{"compound": "Ir₈Li₃CuGe₄", "space_group": "I4/mmm, #139", "method": "HSE06", "cell volume [Å³]": 414.5, "number of atoms in the cell": 32}
{"compound": "InGaN2", "space_group": "Pna21", "method": "r2SCAN+rVV10", "cell volume (16 atoms) [Å³]": 211.4}